Zr2Re3Os (R-3) by DFT (r2SCAN) -> total spin moment per formula unit 0.00 μB
Sr2Pd3Si5 (Ibam) by DFT (r2SCAN) -> total spin moment 0.00 μB per formula unit